First-principles data

monoclinic NaFeSe2O8 (C2/m, #12) by r2SCAN+U => root-mean-square displacement of selenium atoms along a at 298 K 0.094 Å, Se rms displacement from equilibrium along b, ⟨u_b²⟩^(1/2), at 298 K 0.076 Å, rms vibrational amplitude of selenium in the c direction at 298 K 0.091 Å, root-mean-square displacement of oxygen atoms along a at 298 K 0.126 Å, O rms displacement from equilibrium along b, ⟨u_b²⟩^(1/2), at 298 K 0.121 Å, rms vibrational amplitude of oxygen in the c direction at 298 K 0.116 Å